Computed values

r2SCAN, under hydrostatic pressure predicts that Zn8Mg30Li2O39 (No. 65) has a bulk modulus under hydrostatic pressure of 161 GPa.